Formula	Symmetry	System	Functional	Result
molybdic oxide-II	P21/m, monoclinic	Ho-for-Mo substitution (Ho_Mo), atomic chemical potentials pinned by the products of host decomposition	r²SCAN+rVV10 with HSE06 band edges	charge-state +3 formation energy (EF at the VB maximum) 1.16 eV; charge-state +2 formation energy (EF at the VB maximum) 1.84 eV; charge-state 0 formation energy (EF at the VB maximum) 3.83 eV; charge-state -1 formation energy (EF at the VB maximum) 5.82 eV; charge-state -2 formation energy (EF at the VB maximum) 8.76 eV; charge-state -3 formation energy (EF at the VB maximum) 10.57 eV
LaNi2Al3	Cmcm	-	r2SCAN	interband ε2 at 0.5 eV 57; interband ε2 at 0.75 eV 45; interband ε2 at 1 eV 29; interband ε2 at 1.25 eV 26; interband ε2 at 1.5 eV 20; interband ε2 at 2 eV 18
MgHg2Te3	Imm2	-	HLE16	directionally averaged hole effective mass (harmonic mean) 0.234 m_e
Pd5Sn	-	(110) film, about 9 Å thick ({111} on the underlying cubic axes), with Ni for the outermost Pd	PBEsol	average nearest-neighbor distance 2.538 Å; vertical height h between the lowest and highest atoms 6.755 Å; nearest-neighbour distance from a substitution site to the rest of the slab 2.475 Å
Hg2OSc2Y2	I4/mmm, tetragonal	-	r2SCAN	density 7.66 g/cm³; energy above the convex hull of competing phases -9 meV/atom; cohesion energy 4.20 eV/atom; total DOS at the Fermi energy 0.20 per eV per atom
CsRbNa2BrCl3	Cm	-	PBEsol	frequency of the lowest Γ-point optical mode (negative values denote imaginary frequencies) 49.47 cm⁻¹; average high-frequency dielectric constant 2.564; long-wavelength refractive index n∞ averaged over polarisation directions 1.601
CuAu-type copper indium ditelluride	-	calculated at 300 K	r²SCAN+rVV10	3rd-order/2nd-order force ratio in percent for thermal displacements with classical statistics 21; percentage share of four-phonon interactions in the scattering of heat-conducting phonons 20; percentage of lattice thermal conductivity from wave-like tunnelling 1
ordered Ba0.5Ca0.5Au2Bi	R-3m, rhombohedral	-	r²SCAN+rVV10	mean atoms-in-molecules (AIM) charge on Ba 1.31 e; mean atoms-in-molecules (AIM) charge on Ca 1.41 e; mean atoms-in-molecules (AIM) charge on Au -0.78 e; mean atoms-in-molecules (AIM) charge on Bi 0.21 e
LiLuF4	I41/a	at 300 K	r2SCAN	κL along a in a single 100 nm grain 3.3 W/m·K; intragrain lattice thermal conductivity along b for a grain size of 100 nm 3.3 W/m·K; grain-interior phonon thermal conductivity parallel to c at 100 nm grain size 4.0 W/m·K
CsAs4F13	I-4	electrons	r²SCAN + spin-orbit coupling	maximum PF/τ at 300 K 8.5 ×10¹⁰ W/(m K² s); maximum PF/τ at 600 K 12 ×10¹⁰ W/(m K² s); maximum PF/τ at 900 K 11 ×10¹⁰ W/(m K² s)
Ca2GeIn	Amm2, orthorhombic	-	r2SCAN	Fermi-level density of states 0.23 per eV per atom
phe-beryllium phosphorus nitride	-	-	r2SCAN	electronic part of the relative permittivity (εel) 4.21; vibrational part of the static dielectric constant 4.04; index of refraction 2.05; birefringence Δn 0.022; optical reflectivity at photon energies below Eg 0.119; electronic polarizability 8.00 Å³ per formula unit